We ran r2SCAN+rVV10 on CaAl2Si2-type BaMg2As2 (space group P-3m1) and found that its dν/dP of the highest-wavenumber mode is 4.5 cm-1/GPa, its −∂ln ν/∂ln V for the topmost phonon mode is 0.82, its minimum phonon Gruneisen parameter with a low-frequency cutoff of 50 cm-1 is 0.82 and its bulk modulus is 51 GPa.